crystal & symmetry & functional & cohesive energy E$_{coh}$ from diffusion quantum Monte Carlo [eV per atom] \\
\hline
alpha-ZrNI & Pmmn & diffusion Monte Carlo on cohesion (with LDA's fixed nodes) & 5.76 \\